At the DFT-r2SCAN level, LuNbN$_2$ [P6$_3$/mmc] shows an effective mass of electrons of 0.33 mₑ. According to DFT (LDA), Al6As5N [P31m] has an effective mass of electrons of 0.14 mₑ. At the r2SCAN+rVV10 level, CuHg$_2$AlSe$_4$ [I-4] shows an effective mass of electrons of 0.04 mₑ. According to r2SCAN+rVV10, Y$_2$GeTe$_4$ [C2/m] has an effective mass of electrons of 0.38 mₑ. At the DFT-r2SCAN level, ZnBe2F6 [C2/c] shows an effective mass of electrons of 0.70 mₑ. According to HSE03+SOC, SrCaHf$_2$O$_6$ [Imm2] has an effective mass of electrons of 0.64 mₑ. At the r2SCAN+rVV10 level, CsNaTcBr$_6$ [P-31c] shows an effective mass of electrons of 13.00 mₑ. At the r2SCAN+U+rVV10 level, K$_2$VI$_5$ [C2] shows an effective mass of electrons of 5.50 mₑ. At the DFT-r2SCAN level, ZnSO4 [F-43m] shows an effective mass of electrons of 0.53 mₑ. According to DFT-PBEsol, Rb$_2$PdH$_6$ [Fm-3m] (under biaxial strain of +1% in the (001) plane) (remark: doubtful) has an effective mass of electrons of 0.71 mₑ. According to DFT-r2SCAN, LiLa$_4$CuO$_8$ [Cmmm] has an effective mass of electrons of 3.00 mₑ. At the r2SCAN+rVV10 level, RbCeAlS4 [P21/m] shows an effective mass of electrons of 38.00 mₑ. According to DFT-r2SCAN, BaSr$_3$Sn$_2$ [Pmc2$_1$] has an effective mass of electrons of 0.22 mₑ. According to r2SCAN+rVV10, Rb2NaBi [P63/mmc] has an effective mass of electrons of 0.11 mₑ. According to DFT-r2SCAN, MgSO$_3$ [P2$_1$/c] has an effective mass of electrons of 4.40 mₑ. According to r2SCAN+rVV10, Ba$_6$As$_2$SeS [P2$_1$/c] has an effective mass of electrons of 4.60 mₑ. At the r2SCAN+U level, MgNiFe4O8 [R3m] shows an effective mass of electrons of 2.60 mₑ. According to r2SCAN+rVV10, K$_2$ZrI$_2$Cl$_4$ [I4/mmm] has an effective mass of electrons of 1.70 mₑ. At the r2SCAN+U level, Li$_4$FeW$_2$SbO$_{12}$ [P1] shows an effective mass of electrons of 0.90 mₑ. According to DFT-r2SCAN, CaMgSnO$_4$ [Imma] has an effective mass of electrons of 0.37 mₑ. According to DFT-r2SCAN, RbCrSe$_2$O$_8$ [P-3] (remark: doubtful) has an effective mass of electrons of 3.52 mₑ. According to DFT-r2SCAN, SrCa$_2$FeH$_8$ [P-3m1] has an effective mass of electrons of 1.30 mₑ. According to PBEsol+D3, CsAuCdSe$_2$ [Cmme] has an effective mass of electrons of 0.28 mₑ. At the LAK level, SbAl$_7$P$_2$As$_6$ [Pm] shows an effective mass of electrons of 0.34 mₑ. According to DFT-r2SCAN, Bi$_3$InO$_7$ [C222$_1$] has an effective mass of electrons of 1.50 mₑ. At the HSE06 with spin-orbit coupling where it matters, over all directions level, Zn4SeS3 [R3m] shows an effective mass of electrons of 0.19 mₑ. According to DFT-r2SCAN, B1 CsF (uniaxial strain ε = +1.6% along [001]) has an effective mass of electrons of 0.42 mₑ. According to DFT-r2SCAN, NaInP2O7 [C2] has an effective mass of electrons of 0.48 mₑ. According to DFT-r2SCAN, La2YScO6 [P1] has an effective mass of electrons of 0.70 mₑ. At the r2SCAN+rVV10 level, Ca4AsS2Br [I4/mmm] shows an effective mass of electrons of 0.40 mₑ. At the HSE06+D3 level, C$_6$H$_{14}$Fe$_2$N$_4$O$_4$Se$_2$ [P-1] (remark: doubtful) shows an effective mass of electrons of 8.44 mₑ. At the r2SCAN+rVV10 level, RbLiCe$_2$S$_4$ [Cmcm] shows an effective mass of electrons of 1.00 mₑ.